First-principles data

With OFR2, we obtain for NbRhAu [I4mm] a formation enthalpy of -0.3 eV/atom.

Calculations on LaRh₅Ge₂ [Immm] with DFT (r2SCAN) yield a formation enthalpy of -0.6 eV/atom.

Calculations on PbZnSe₂ [I4̄2d] with PET-OMAD-S (machine-learned potential) yield a formation enthalpy of -0.4 eV/atom.

With DFT (r2SCAN), we obtain for Sc₆Mg₂O [Fm3̄m] a formation enthalpy of -0.7 eV/atom.